Calculated properties

Q: What does HSE06 give for rhombohedral BiBa2SbO6?
A: The computed band gap is 2.87 eV.